When Ba21P4S14 in C2/m is calculated with r2SCAN+rVV10, the formation energy per atom is -2.05 eV atom⁻¹.

When double perovskite Sr2CaWO6 in P21/c is calculated with vdW-DF2, the formation energy per atom is -3.20 eV atom⁻¹.

We ran r2SCAN+U on titanium(III) fluoride in C2/c and found that its formation energy per atom is -3.68 eV atom⁻¹. Measurements on TiF3 (R-3c) find a formation enthalpy of -1436.2 kJ/mol (298 K).

We ran r2SCAN meta-GGA on NiPt6Sb in Fmmm and found that its formation energy per atom is -0.10 eV atom⁻¹.

When YIn3GaN5 in R3m is calculated with r2SCAN meta-GGA, the formation energy per atom is -0.44 eV atom⁻¹.

We ran r2SCAN+U on Cu2ScGaO4 in P-3m1 and found that its formation energy per atom is -2.11 eV atom⁻¹.

When ZrSnS2Te2 in Cm is calculated with vdW-DF2 (remark: doubtful: it includes the strain energy of another functional's geometry), the formation energy per atom is -0.68 eV atom⁻¹.

When LaPd5P2 in Immm is calculated with r2SCAN meta-GGA, the formation energy per atom is -0.83 eV atom⁻¹.

We ran DFT (PBEsol) on Ti13Si3B20 in P-6m2 and found that its formation energy per atom is -1.04 eV atom⁻¹.

When TlYMnSe3 in Cmcm is calculated with r2SCAN+rVV10, the formation energy per atom is -1.35 eV atom⁻¹.

When Ti2InGe in P4/mmm is calculated with RPA@r2SCAN, the formation energy per atom is -0.32 eV atom⁻¹.

We ran r2SCAN+rVV10 on KCuCl4 in P21/c and found that its formation energy per atom is -1.19 eV atom⁻¹.